DFT results

Q: What does r2SCAN+rVV10 give for Ca2BiI in #12?
A: The magnetic moment is 0.00 μB/formula unit.

Q: What does hybrid DFT (HSE06) give for Zn3H2Br4 in #43?
A: The magnetic moment is 0.00 μB per formula unit.